r2SCAN, against HSE06's band edges gives a Na atom occupying a Ca lattice site (Na_{Ca}) in Ca4CdO5 (No. 166) a depth of the impurity acceptor level above the top of the valence band of 0.70 eV and a trap depth of the deepest defect level, relative to the nearest band edge of 0.70 eV.